Ba2CuTaO6 [Fm-3m] was studied in DFT-r2SCAN, where its modulus of elasticity in shear equals 87.6 GPa, its elastic modulus (E) equals 220 GPa, its Poisson ratio equals 0.26, its density equals 7.79 g/cm^3, its bulk modulus (K) equals 152 GPa and its universal anisotropy factor AU equals 0.23.

Ca5Ge2Te2 [Cmce] was studied in r2SCAN+rVV10, where its modulus of elasticity in shear equals 32.2 GPa, its elastic modulus (E) equals 78.3 GPa, its Poisson ratio equals 0.21, its density equals 4.00 g/cm^3, its bulk modulus (K) equals 45.6 GPa and its universal anisotropy factor AU equals 0.07.